r2SCAN run on silicon, pair made of a Ge substitutional and a Ge substitutional finished: lowest obtained energy ΔE_min at 3.85 Å defect spacing and charge 0, measured from the closest-pair configuration = 0.00 eV, lowest obtained energy ΔE_min at 4.52 Å defect spacing and charge 0, measured from the closest-pair configuration = 0.00 eV, lowest obtained energy ΔE_min at 5.45 Å defect spacing and charge 0, measured from the closest-pair configuration = 0.00 eV
r2SCAN run on cubic yttria [Ia-3], pair made of F replacing O and F replacing O finished: lowest obtained energy ΔE_min at 3.93 Å defect spacing and charge +2, measured from the closest-pair configuration = 0.01 eV, lowest obtained energy ΔE_min at 4.24 Å defect spacing and charge +2, measured from the closest-pair configuration = 0.14 eV, lowest obtained energy ΔE_min at 4.55 Å defect spacing and charge +2, measured from the closest-pair configuration = 0.14 eV, lowest obtained energy ΔE_min at 4.57 Å defect spacing and charge +2, measured from the closest-pair configuration = 0.20 eV, lowest obtained energy ΔE_min at 4.67 Å defect spacing and charge +2, measured from the closest-pair configuration = -0.06 eV, lowest obtained energy ΔE_min at 4.87 Å defect spacing and charge +2, measured from the closest-pair configuration = -0.10 eV
r2SCAN run on rhombohedral LAO [R-3c], aluminum–oxygen divacancy (remark: a level of v_Al–v_O may be missing) finished: lowest obtained energy ΔE_min at 4.14 Å defect spacing and charge -1, measured from the closest-pair configuration = 0.96 eV, lowest obtained energy ΔE_min at 4.34 Å defect spacing and charge -1, measured from the closest-pair configuration = 0.97 eV, lowest obtained energy ΔE_min at 4.35 Å defect spacing and charge -1, measured from the closest-pair configuration = 0.98 eV
r2SCAN run on gallium(III) arsenide, pair made of Cu replacing Ga and Si replacing Ga finished: lowest obtained energy ΔE_min at 5.67 Å defect spacing and charge -1, measured from the closest-pair configuration = 0.18 eV